{"formula": "Al2Pd3Hf", "sg": "P-3m1, trigonal", "xc": "r2SCAN", "density of electronic states at εF [per eV per atom]": 0.39}
{"formula": "NbRbOBr4", "sg": "C2, monoclinic", "xc": "r²SCAN+rVV10", "E_above_hull [meV/atom]": 2, "cohesive energy [eV per atom]": 4.05, "ρ [g cm⁻³]": 4.34}
{"formula": "Sn5Sr2Li3", "sg": "Ibam, orthorhombic", "xc": "r2SCAN", "formation energy from the elements [eV per atom]": -0.52}
{"formula": "P-3m1 ZrS2(0001) on R-3m Ca2Pt3O8(0001)", "xc": "r²SCAN+rVV10 with HSE06 band edges", "ΔEv (ZrS2 relative to Ca2Pt3O8) [eV]": -0.15, "ΔEc (ZrS2 relative to Ca2Pt3O8) [eV]": -1.44}
{"formula": "MnLiK2As2", "sg": "Ibam, orthorhombic", "xc": "r²SCAN+SOC", "μ₀M_spin [T]": 0.31}
{"formula": "chalcopyrite GaAgTe2", "case": "+1% [110] uniaxial strain, lateral dimensions fixed", "xc": "r2SCAN", "reciprocal of the direction-averaged inverse hole effective mass [mₑ]": 0.164, "E(ε) − E(0) [meV/atom]": 0.648, "uniaxial stress σ (positive in tension) [GPa]": 0.731}
{"formula": "C3H5N3O2", "sg": "Pna21, orthorhombic", "xc": "r²SCAN+rVV10 shifted to the HSE06 gap", "photon energy at which the direct absorption coefficient reaches 1 μm⁻¹ [eV]": 6.05, "calculated onset energy in excess of the band gap Eg [eV]": 0.21, "photon energy at which the direct absorption coefficient reaches 10 μm⁻¹ [eV]": 6.07, "direct absorption coefficient at 589 nm [per μm]": 0.00, "theoretical maximum power conversion efficiency of a 0.5 μm thick solar cell from direct absorption [%]": 0.0}
{"formula": "Sr3Ni2In3", "sg": "C2/m", "xc": "r2SCAN", "ħω_p [eV]": 3.83, "Fermi velocity vF (rms) [×10⁵ m/s]": 5.70, "ρλ [×10⁻¹⁶ Ω m²]": 19.9, "plasma frequency along the direction where it is lowest [eV]": 2.89, "maximum Drude plasma frequency [eV]": 4.36, "electrical resistivity times electron mean free path (ρ·λ) for transport along the best axis [×10⁻¹⁶ Ω m²]": 15.4}
{"formula": "orthorhombic perovskite HfBaS3", "xc": "r2SCAN", "V/N [Å^3/atom]": 24.5}
{"formula": "Ru2LaSiAs", "sg": "I4mm, tetragonal", "case": "under 2 GPa", "xc": "LDA", "V/N [Å^3/atom]": 17.2}
{"formula": "cubic BN(100)/orthorhombic InGaN2(100) [wurtzite (11-20)] stack", "xc": "r²SCAN+rVV10 with HSE06 band edges", "ΔEv (BN relative to InGaN2) [eV]": 0.0710, "ΔEc (BN relative to InGaN2) [eV]": 4.27}
{"formula": "Mo2Rh2Pt", "sg": "C2/c", "xc": "r2SCAN", "density of electronic states at εF [per eV per atom]": 0.80}
{"formula": "2H-WS2", "sg": "P63/mmc", "case": "interstitial W", "xc": "r²SCAN+rVV10 with HSE06 band edges", "remark": "further charges may be stable", "(+2/+1) level relative to the valence band maximum [eV]": 0.82, "(+2/+1) level's depth below the conduction band minimum [eV]": 0.84, "(+1/0) level relative to the valence band maximum [eV]": 1.06, "(+1/0) level's depth below the conduction band minimum [eV]": 0.59}
{"formula": "AlZrPd2", "sg": "P63/mmc, hexagonal", "xc": "r2SCAN", "interband ε2 at 3 eV": 14, "interband ε2 at 5 eV": 8.4}
{"formula": "Y4Li2InGa", "sg": "R-3m", "case": "on the lattice of Y4Ag2InGa", "xc": "PBEsol", "calculated band-gap energy [eV]": 0.00}
{"formula": "CuP4N7", "sg": "Pmn21, orthorhombic", "case": "hole-type charge carriers", "xc": "r²SCAN+SOC", "thermopower at 300 K for a doping level of 1e+18 cm⁻³ [uV/K]": 743, "thermopower at 300 K for a doping level of 1e+19 cm⁻³ [uV/K]": 544, "thermopower at 300 K for a doping level of 1e+20 cm⁻³ [uV/K]": 346, "thermopower at 300 K for a doping level of 1e+21 cm⁻³ [uV/K]": 146}
{"formula": "Hf3Os2Au2", "sg": "I4/mmm", "xc": "r2SCAN", "formation energy from the elements [eV per atom]": -0.65}
{"formula": "Co3FeS4", "sg": "I-42m, tetragonal", "xc": "r²SCAN+D3(BJ)", "remark": "doubtful", "ρ [g cm⁻³]": 4.424, "mean NN distance [angstrom]": 2.224, "unit-cell parameter a [angstrom]": 5.175, "c-axis lattice parameter [angstrom]": 10.12, "mean nearest-neighbour (NN) distance of iron for a coordination number of 4 [angstrom]": 2.219, "mean nearest-neighbour (NN) distance of cobalt for a coordination number of 4 [angstrom]": 2.233}
{"formula": "β-NaFeO2-type SnMgN2", "case": "(100) surface, SnMgN2 termination above SnMgN2", "xc": "r2SCAN", "calculated Eg(surface) [eV]": 0.50}
{"formula": "monoclinic MgMoO4(010) on monoclinic HgCdO2(11-1)", "xc": "r²SCAN+rVV10", "work of separation (WoS) [J/m2]": 0.54, "shortest nearest-neighbor distance across the interface [angstrom]": 2.00, "dipole-induced potential shift at the interface [eV]": 0.17}
{"formula": "CuTlSe2", "sg": "I-42d, tetragonal", "xc": "r2SCAN", "elastic constant C11 [GPa]": 69.4, "elastic constant C12 [GPa]": 47.6, "elastic constant C13 [GPa]": 46.5, "elastic constant C33 [GPa]": 70.0, "elastic constant C44 [GPa]": 29.0, "elastic constant C66 [GPa]": 29.5}
{"formula": "Zn2Mg2Sc3", "sg": "C2/m, monoclinic", "xc": "r2SCAN", "interband ε2 at 3 eV": 10, "interband ε2 at 5 eV": 9.3}
{"formula": "Ru2CaBa3O9", "sg": "P-3m1, trigonal", "xc": "PBEsol", "total magnetic moment per cell [μB]": 0.000, "maximum local spin moment [μB]": 0.000}
{"formula": "CsYbInSe3", "sg": "Cmcm", "xc": "r²SCAN+rVV10", "V/N [Å^3/atom]": 32.1}